Calculated properties

| Formula | Symmetry | System | Theory | Result | experiment |
|---|---|---|---|---|---|
| Cu₂O | Cmcm | p-type transport | HSE06+SOC | S (300 K, doping 1e+18 cm⁻³) 665 μV/K; S (300 K, doping 1e+19 cm⁻³) 468 μV/K; S (300 K, doping 1e+20 cm⁻³) 278 μV/K; S (300 K, doping 1e+21 cm⁻³) 127 μV/K | - |
| Li₃In₂(PO₄)₃ | R-3 | - | r2SCAN | convex hull distance ΔE_hull 8 meV atom⁻¹; cohesive energy (E_coh) 5.07 eV/atom; mass per unit volume 3.63 g/cm3 | density 3.72 g/cm³ (hexagonal low-temperature modification, single crystal, calculated from lattice parameters) |
| Li2Co(CO3)2·4H2O | C2/c | - | r2SCAN+U+rVV10 | absolute value of eQV_zz/h at the cobalt nucleus 71.5 MHz; highest ν_NQR(Co) 14.9 MHz; principal component of the electric field gradient at the carbon site 2.85 ×10²¹ V/m²; quadrupole asymmetry parameter for carbon 0.22 | - |
| Cd₃HgSe₄ | R3m | - | Stillinger-Weber (force field) | mean atomic volume 27.8 Å³/atom | - |